Computed values

Compound, Space group, Theory, Result
TiVCAs, P63mc, DFT-r2SCAN, 3d-projected electron count per Ti site in the occupied bands 2.9; mean energy of the filled titanium 3d states measured from the Fermi level -2.82 eV; 3d-projected electron count per V site in the occupied bands 3.9; mean energy of the filled vanadium 3d states measured from the Fermi level -2.61 eV; 2p-projected electron count per C site in the occupied bands 3.4; mean energy of the filled carbon 2p states measured from the Fermi level -3.90 eV
orthorhombic Ni2Au2In, #74, DFT-r2SCAN, 3d-projected electron count per Ni site in the occupied bands 9.0; mean energy of the filled nickel 3d states measured from the Fermi level -1.33 eV; 5d-projected electron count per Au site in the occupied bands 9.7; mean energy of the filled gold 5d states measured from the Fermi level -4.72 eV; 5s-projected electron count per In site in the occupied bands 1.3; mean energy of the filled indium 5s states measured from the Fermi level -6.43 eV
monoclinic K2Sc2US6, #12, r2SCAN+rVV10, 3p-projected electron count per S site in the occupied bands 4.8; band center ε_3p − E_VBM of occupied S states -2.86 eV
monoclinic Mn3In2Sb3O14, #12, r2SCAN+U, 3d-projected electron count per Mn site in the occupied bands 5.0; band center ε_3d − E_VBM of occupied Mn states -3.10 eV; 5s-projected electron count per In site in the occupied bands 0.6; band center ε_5s − E_VBM of occupied In states -5.87 eV; 5p-projected electron count per In site in the occupied bands 0.7; band center ε_5p − E_VBM of occupied In states -4.36 eV